* TaHf2SSe5 in P3m1, #156, S_{Se} (q = 0) (site 5 of 5), vs. pure elements, 36 atoms/cell: vdW-DF2 (remark: doubtful: it includes the strain energy of another functional's geometry) defect formation energy -0.85 eV
* NbBaFrS4 in P21/m, #11: r2SCAN+rVV10 distance to the next valence band 0.06 eV